Simulation summary

Within PBEsol, Fe₂CaSiP (I4mm) is found to have a frequency of the lowest Γ-point optical mode (negative values denote imaginary frequencies) of 208.5 cm^-1.